{"formula": "Sr28In11", "sg": "Imm2", "xc": "r2SCAN", "magnetisation [T]": 0.007, "spin polarisation at Fermi level [%]": 93}
{"formula": "Y2ZrFe9", "sg": "#166", "xc": "r2SCAN", "magnetisation [T]": 1.20, "spin polarisation at Fermi level [%]": -50}
{"formula": "CuInGaO4", "sg": "#160", "xc": "r2SCAN", "magnetisation [T]": 0.15, "spin polarisation at Fermi level [%]": -92}
{"formula": "RbAmS2", "sg": "#166", "xc": "r2SCAN+rVV10", "magnetisation [T]": 0.62, "spin polarisation at Fermi level [%]": 100}
{"formula": "C9H6Cu3O9", "sg": "#11", "xc": "r2SCAN+rVV10", "magnetisation [T]": 0.13}
{"formula": "Fe5Rh6Pt", "sg": "#65", "xc": "r2SCAN", "magnetisation [T]": 1.63, "spin polarisation at Fermi level [%]": -48}
{"formula": "Cs3UCl8", "sg": "P63mc", "xc": "r2SCAN+U", "magnetisation [T]": 0.028}
{"formula": "Ag3Cl2F3", "sg": "Cm", "xc": "r2SCAN", "magnetisation [T]": 0.027, "spin polarisation at Fermi level [%]": -55}